Calculated properties

- tetragonal Ca<sub>2</sub>Cu<sub>4</sub>AlSi<sub>3</sub> (P-4m2, tetragonal): r2SCAN meta-GGA average Bader volume of Ca 13.0 Å³, average Bader volume of Cu 17.2 Å³, average Bader volume of Al 9.6 Å³, average Bader volume of Si 19.4 Å³
- NaPt5Ge2 (Immm): r2SCAN meta-GGA average Bader volume of Na 8.9 Å³, average Bader volume of Pt 20.1 Å³, average Bader volume of Ge 13.4 Å³